DFT results

Within HSE06 hybrid DFT, Ga on N's site in ScGa3N4 [Cm] (site 2a at 0.31 0 0.3) (remark: further charges may be stable) is found to have a (1+/0) donor level above the valence band of 2.01 eV, a donor ionization energy (1+/0) of 1.38 eV, an acceptor ionization energy (0/1−) of 2.59 eV, a (0/1−) acceptor level below the conduction band of 0.80 eV, a (1−/2−) double acceptor level above the valence band of 3.01 eV and a (1−/2−) double acceptor level below the conduction band of 0.38 eV.

Within r2SCAN with HSE06 band edges, a vanadium-on-lithium substitution in Li4 O5 W1 [P-1] (2i position, fractional coordinates 0.07, 0.19, 0.7) (remark: further charges may be stable) is found to have a (4+/3+) transition level above the valence band of 2.14 eV, a (4+/3+) transition level below the conduction band of 2.92 eV, a (3+/2+) triple donor level above the valence band of 2.49 eV, a (3+/2+) triple donor level below the conduction band of 2.57 eV, a (2+/1+) double donor level above the valence band of 3.40 eV and a (2+/1+) double donor level below the conduction band of 1.66 eV.

Within HSE06 hybrid DFT, Ge on As's site in MgAs2 [I4122] is found to have a (1+/0) donor level above the valence band of 0.51 eV, a donor ionization energy (1+/0) of 0.98 eV, an acceptor ionization energy (0/1−) of 0.62 eV and a (0/1−) acceptor level below the conduction band of 0.87 eV.

Within r2SCAN+rVV10 with HSE06 band edges, the V<sub>Sb</sub> defect in Bi1 Mg1 Sb1 Sr2 [Cmc2<sub>1</sub>] is found to have a (2+/1+) double donor level above the valence band of 0.32 eV, a (2+/1+) double donor level below the conduction band of 0.86 eV, a (1+/0) donor level above the valence band of 1.08 eV and a donor ionization energy (1+/0) of 0.10 eV.

Within r2SCAN with HSE06 band edges, the Al<sub>Hf</sub> defect in Hf3 O8 Zr1 [I-42m] (Wyckoff site 2a, x = 0, y = 0, z = 0) is found to have a (1+/1−) transition level above the valence band of 1.38 eV and a (1+/1−) transition level below the conduction band of 4.77 eV.

Within r2SCAN with HSE06 band edges, O vacancy in PdSeO4 [C2/c] (site 8f at 0.18 0.08 0.78) (remark: further charges may be stable) is found to have an acceptor ionization energy (0/1−) of 2.25 eV and a (0/1−) acceptor level below the conduction band of 1.05 eV.

Interstitial H in WO3 [P-421m] was studied in HSE06 hybrid DFT (remark: The perfect crystal gains by a distortion that a defect or a carrier set off in another calculation, so it is probably unstable at 0 K, and these numbers are for the undistorted form), where its (1+/0) donor level above the valence band equals 2.47 eV and its donor ionization energy (1+/0) equals 0.01 eV.

The F<sub>i</sub> defect in F6 Pt1 Zn1 [R-3] was studied in HSE06 hybrid DFT (remark: further charges may be stable), where its acceptor ionization energy (0/1−) equals 1.82 eV and its (0/1−) acceptor level below the conduction band equals 2.55 eV.

Within r2SCAN with HSE06 band edges, S on O's site in tetragonal BaTiO3 [P4mm] (site 1b at 0.5 0.5 0.04) (remark: By its imaginary polar vibration the perfect crystal would distort at 0 K, and these numbers are for the undistorted form) is found to have a (2+/0) transition level above the valence band of 1.25 eV and a (2+/0) transition level below the conduction band of 2.06 eV.

The V<sub>O</sub> defect in La1 O1 S1 [Cmce] was studied in HSE06 hybrid DFT, where its (2+/0) transition level above the valence band equals 0.38 eV and its (2+/0) transition level below the conduction band equals 2.12 eV.

The Se<sub>W</sub> defect in S1 Se1 W1 [P-6m2] (1d position, fractional coordinates 1/3, 2/3, 0.5) was studied in DD-RSH-CAM, where its (1+/0) donor level above the valence band equals 0.26 eV, its donor ionization energy (1+/0) equals 0.99 eV, its acceptor ionization energy (0/1−) equals 1.10 eV and its (0/1−) acceptor level below the conduction band equals 0.15 eV.

The V<sub>S</sub> defect in orthorhombic GeS<sub>2</sub> (site 16b, x/a = 0.06, y/b = 0.37, z/c = 0.82) was studied in DD-RSH-CAM, where its (2+/0) transition level above the valence band equals 1.54 eV, its (2+/0) transition level below the conduction band equals 2.84 eV, its acceptor ionization energy (0/1−) equals 3.04 eV, its (0/1−) acceptor level below the conduction band equals 1.34 eV, its (1−/2−) double acceptor level above the valence band equals 3.32 eV and its (1−/2−) double acceptor level below the conduction band equals 1.06 eV.